Simulation summary

According to DFT (PBEsol), Ti2AgAl (P3m1) has a C33 of 243.1 GPa, a C44 of 52.82 GPa, an unscreened plasma energy averaged over polarisation directions of 2.619 eV, a basal-plane Drude plasma energy ħω_p of 3.113 eV, a Drude ħω_p (c-axis component) of 1.093 eV and an orientationally averaged ρλ figure of merit of 23.02 10⁻¹⁶ Ω m².

According to r²SCAN+rVV10, Cs2PdI4 (Immm) has an enthalpy of formation of -1.0 eV per atom.

According to r²SCAN, Reuss's bound at 300 K, NaLi4LuSi2O8 (Pbcm) has a bulk modulus (Reuss bound) at room temperature calculated with r²SCAN of 96.7 GPa.

According to an optimally tuned hybrid (PBE-based), TlLaF4 (P4/mmm) has a tuned percentage of short-range HF exchange of 60.1 % and a WF spread Ω for the orbital used to tune the hybrid of 1.89 Å².

At the PBE+D3 level, In (Cmce) shows a lowest Γ-point phonon frequency excluding acoustic modes (imaginary reported as negative) of 48.29 1/cm.

At the r²SCAN+rVV10 level, CsTlPo2 (I4/mcm) shows a net magnetization of 0.0 Bohr magnetons per atom.

At the PBEsol, harmonic level, Li3PrSb2 (P-3m1) shows a maximum phonon frequency (PBEsol) of 398 1/cm, a PBEsol minimum phonon frequency ω_min (negative if imaginary, otherwise set to 0) of 0 1/cm, a softest optical mode frequency at q = 0 in GGA-PBEsol (negative if unstable) of 90 1/cm, a Sb-projected mean phonon frequency from PBEsol of 101 1/cm and a DFT-PBEsol per-axis ⟨u²⟩^(1/2) of Sb at T = 298 K of 0.092 Å.

According to hybrid DFT (HSE06), Na2H(BH4) (Pmc21) has a calculated electronic band gap of 5.3 eV.

According to DFT (PBE), La3Al2I2 (C2/m) has a net magnetization of 0.1 Bohr magnetons per atom.

According to r²SCAN+rVV10, MgCd2MnTe4 (Pmn2_1) has an enthalpy of formation of -0.6 eV per atom.

At the DFT (r2SCAN) level, the (010) face of PtCu2 (P2_1/m) (slab thickness = 6.8 Å) shows an average nearest-neighbor distance of 2.513 Å, an extent of the slab's atomic coordinates along the surface normal of 5.229 Å and a shortest interatomic distance d_min of 2.477 Å.

According to r²SCAN+rVV10, perovskite NaFeF3 has a crystal density of 3.81 g/cm³, an E_hull (compound itself excluded from the hull) of 26 meV/atom and a cohesive energy E_c of 4.38 eV per atom.

At the SevenNet-l3i5+D3(BJ) (machine-learned potential) level, a sheet of 1T-SnSe2 (P-3m1) (1 layer) shows a cleaving energy of 0.3 J/m^2.

According to r²SCAN+rVV10, RbNaBr2 (R-3m) has an enthalpy of formation of -1.9 eV per atom.

According to DFT (PBE), LiAg (P4/nmm) ((4,4) superlattice) has a calculated electronic band gap of 0.0 eV.

According to VASP (PBE+U), Li–O in GaN has a trap level above the valence band edge of 0.8984 eV, an emission energy of 1.83 eV and an electron capture coefficient (radiative) of 0.190 10⁻¹³ cm³/s.

According to GFN1-xTB (tight binding), Sn2Si3 (Imm2) (-1% isotropic strain within the (100) plane) has a strain-induced change in total energy of 1.974 meV/atom and a mean biaxial stress (tension positive) of -1.280 GPa.

According to WC, NaAlGe (P4/nmm) (remark: doubtful) has an electronic DOS in a window of about ±0.2 eV centered on the Fermi energy of 0.143 states/eV per atom.

At the r²SCAN+rVV10 level, CsBrCl4 (P-1) shows a calculated electronic band gap of 2.7 eV.

According to DFT (PBE), Li3OCl (Pm-3m) has a crystal density of 2.05 g/cm³, an E_hull (compound itself excluded from the hull) of 25 meV/atom and a cohesive energy E_c of 3.71 eV per atom.

According to DFT (r2SCAN), Na2Pd4TlIn (P4/mmm) has a crystal density of 9.43 g/cm³, an E_hull (compound itself excluded from the hull) of 47 meV/atom, a cohesive energy E_c of 3.20 eV per atom and a total density of states (TDOS) at E_F of 0.25 per eV per atom.

According to DFT (r2SCAN), MgCr3HfN5 (P2_1/m) has a crystal density of 7.34 g/cm³, an E_hull (compound itself excluded from the hull) of 23 meV/atom and a cohesive energy E_c of 5.41 eV per atom.

At the hybrid DFT (HSE06) level, CsNaCd2I6 (C2) shows a calculated E_g^dir of 3.76 eV and a crystal density of 3.61 g/cm³.

According to DFT (PBEsol), NaYS2 (R-3m) has a K_0 of 49 GPa.